SiO2 (space group Pnma)
functional: optPBE-vdW
unit cell volume (Z = 4): 104.4 Å³

B2 SrCd
functional: r2SCAN
cell volume (2 atoms): 66.07 Å³